DFT results

Task: estimate the PBEsol result for InGaAl4As4P2 [Cm].
Answer: unit cell volume (24 atoms) 547.6 Å³

Task: estimate the HSE06 result for CaNbO4 [P2_1/c].
Answer: unit cell volume (Z = 4) 302.2 Å³ and volume per atom 12.59 Å³

Q: What does PBEsol give for MoP [P-6m2]?
A: The volume of the conventional unit cell is 28.32 Å³, the number of formula units Z is 1 and the volume per atom is 14.16 Å³.

Task: estimate the r2SCAN result for Cd4SnS5 [I4/mmm].
Answer: unit cell volume 421.0 Å³, number of formula units Z 2 and volume per atom 21.05 Å³